Calculated properties

When SrBi2Nb2O9 in Cmc21 is calculated with DFT (r2SCAN), the formation enthalpy is -2.50 eV per atom. When Hg2Mo2O7 in P-1, #2 is calculated with DFT (r2SCAN) (remark: without LO-TO splitting), the maximum zone-center phonon frequency (no LO-TO splitting) is 976 1/cm.